{"formula": "O-Si glass (33.3 at.% Si, balance O)", "case": "point defect S_O", "xc": "HSE06", "remark": "this method failed its lab check; a learned potential made the glass; HSE06 spreads holes too much in silica", "site-to-site standard deviation of the ε(+2/+1) transition level relative to the valence band maximum [eV]": 0.39, "site-to-site standard deviation of the ε(+1/0) transition level relative to the valence band maximum [eV]": 0.06, "site-to-site standard deviation of the ε(+2/0) transition level relative to the valence band maximum [eV]": 0.19}
{"formula": "O-Hf-Si glass (16.7 at.% Hf and 16.7 at.% Si, balance O)", "case": "point defect Fe_Si", "xc": "HSE06", "remark": "this method failed its lab check; a learned potential made the glass", "site-to-site standard deviation of the ε(+1/0) transition level relative to the valence band maximum [eV]": 0.64, "site-to-site standard deviation of the ε(0/-1) transition level relative to the valence band maximum [eV]": 0.27, "site-to-site standard deviation of the ε(-1/-2) transition level relative to the valence band maximum [eV]": 0.36, "site-to-site standard deviation of the ε(-2/-3) transition level relative to the valence band maximum [eV]": 0.34, "site-to-site standard deviation of the ε(+1/-1) transition level relative to the valence band maximum [eV]": 0.21}
{"formula": "amorphous AlN", "case": "P on Al's site", "xc": "HSE06", "remark": "this method failed its lab check in oxides; a learned potential made the glass", "site-to-site standard deviation of the ε(+2/+1) transition level relative to the valence band maximum [eV]": 0.31, "site-to-site standard deviation of the ε(+1/0) transition level relative to the valence band maximum [eV]": 0.27, "site-to-site standard deviation of the ε(+2/0) transition level relative to the valence band maximum [eV]": 0.17}
{"formula": "O-Ta glass (28.6 at.% Ta, balance O)", "case": "point defect W_Ta", "xc": "HSE06", "remark": "this method failed its lab check; a learned potential made the glass", "site-to-site standard deviation of the ε(+1/0) transition level relative to the valence band maximum [eV]": 0.24, "site-to-site standard deviation of the ε(0/-1) transition level relative to the valence band maximum [eV]": 0.26, "site-to-site standard deviation of the ε(-1/-2) transition level relative to the valence band maximum [eV]": 0.25}
{"formula": "Al-O-N glass (42.9 at.% O and 14.3 at.% N, balance Al)", "case": "point defect Ga_Al", "xc": "HSE06", "remark": "this method failed its lab check in oxides; a learned potential made the glass", "site-to-site standard deviation of the ε(-1/-2) transition level relative to the valence band maximum [eV]": 0.57, "site-to-site standard deviation of the ε(0/-2) transition level relative to the valence band maximum [eV]": 0.46}
{"formula": "amorphous InGaZnO4", "case": "Y on In's site", "xc": "HSE06", "remark": "this method failed its lab check; a learned potential made the glass", "site-to-site standard deviation of the ε(+1/0) transition level relative to the valence band maximum [eV]": 0.27}
{"formula": "O-La-Si glass (18.2 at.% La and 18.2 at.% Si, balance O)", "case": "point defect Ba_La", "xc": "HSE06", "remark": "this method failed its lab check; a learned potential made the glass", "site-to-site standard deviation of the ε(0/-1) transition level relative to the valence band maximum [eV]": 0.31}
{"formula": "O-Al-Hf glass (25 at.% Al and 12.5 at.% Hf, balance O)", "case": "point defect P_Al", "xc": "HSE06", "remark": "this method failed its lab check; a learned potential made the glass", "site-to-site standard deviation of the ε(+2/+1) transition level relative to the valence band maximum [eV]": 0.31, "site-to-site standard deviation of the ε(+1/0) transition level relative to the valence band maximum [eV]": 0.36, "site-to-site standard deviation of the ε(0/-1) transition level relative to the valence band maximum [eV]": 0.33, "site-to-site standard deviation of the ε(+2/0) transition level relative to the valence band maximum [eV]": 0.19}
{"formula": "O-Hf-Si-N glass (18.2 at.% Hf, 18.2 at.% Si and 18.2 at.% N, balance O)", "case": "point defect Oᵢ", "xc": "HSE06", "remark": "this method failed its lab check in oxides; a learned potential made the glass", "site-to-site standard deviation of the ε(+1/0) transition level relative to the valence band maximum [eV]": 0.30, "site-to-site standard deviation of the ε(0/-1) transition level relative to the valence band maximum [eV]": 0.61, "site-to-site standard deviation of the ε(-1/-2) transition level relative to the valence band maximum [eV]": 0.19, "site-to-site standard deviation of the ε(0/-2) transition level relative to the valence band maximum [eV]": 0.37}
{"formula": "amorphous Si2N2O", "case": "Cd on Si's site", "xc": "HSE06", "remark": "this method failed its lab check in oxides; a learned potential made the glass", "site-to-site standard deviation of the ε(-1/-2) transition level relative to the valence band maximum [eV]": 0.33}
{"formula": "SiN glass (atomic ratio Si:N = 42.9:57.1)", "case": "holes trapped by the film itself", "xc": "HSE06", "remark": "this method failed its lab check in oxides; a learned potential made the glass", "site-to-site standard deviation of the ε(+2/+1) transition level relative to the valence band maximum [eV]": 0.66, "site-to-site standard deviation of the ε(+1/0) transition level relative to the valence band maximum [eV]": 0.08, "site-to-site standard deviation of the ε(+2/0) transition level relative to the valence band maximum [eV]": 0.32}
{"formula": "O-Hf glass (33.3 at.% Hf, balance O)", "case": "point defect Caᵢ", "xc": "HSE06", "remark": "this method failed its lab check; a learned potential made the glass; the carrier often lies away from the defect", "site-to-site standard deviation of the ε(+2/+1) transition level relative to the valence band maximum [eV]": 0.25, "site-to-site standard deviation of the ε(+1/0) transition level relative to the valence band maximum [eV]": 0.26}
{"formula": "O-Nb glass (28.6 at.% Nb, balance O)", "case": "point defect N_O", "xc": "HSE06", "remark": "this method failed its lab check; a learned potential made the glass", "site-to-site standard deviation of the ε(+1/0) transition level relative to the valence band maximum [eV]": 0.36, "site-to-site standard deviation of the ε(0/-1) transition level relative to the valence band maximum [eV]": 0.19, "site-to-site standard deviation of the ε(+1/-1) transition level relative to the valence band maximum [eV]": 0.26}